Crystal & Space group & System & Method & E$_{surf}$ [J m-2] \\
\hline
NbS$_{8}$Sc$_{4}$ & R$\bar{3}$m, #166 & (01$\bar{1}$5) face & r2SCAN & 0.44 \\